Computed values

DFT-r2SCAN gives MgCu5Au7 [Imm2, No. 44] a principal EFG component Vzz at the Mg site of -0.70 ×10²¹ V/m², an asymmetry parameter η of the Mg EFG tensor of 0.33, an unsigned quadrupole coupling constant (QCC) of Mg of 3.38 MHz and a Mg NQR frequency ν_NQR (highest line) of 0.992 MHz.
r²SCAN+U predicts that K2Mn3V2O8(CO3) [P63/m, No. 176] has an unsigned quadrupole coupling constant (QCC) of V of 0.933 MHz, a V NQR frequency ν_NQR (highest line) of 0.200 MHz, a principal EFG component Vzz at the C site of 2.92 ×10²¹ V/m² and an asymmetry parameter η of the C EFG tensor of 0.00.
DFT-r2SCAN predicts that C14 HfAl2(10-10) surface [P63/mmc, No. 194] (terminated by Hf2Al over 2 Al) has an outward relaxation of surface Hf atoms relative to the slab center of -0.17 angstrom and an outward relaxation of surface Al atoms relative to the slab center of 0.20 angstrom.
r²SCAN+rVV10 gives Nb2Sn3SSe9 [P3m1, No. 156] (+4.5% biaxial strain in the (0001) plane) a density of electronic states g(E) within roughly 0.4 eV on either side of the Fermi level of 0.360 states/eV per atom, a strain-induced change in total energy of 40.70 meV/atom and a mean biaxial stress (tension positive) of 5.588 GPa.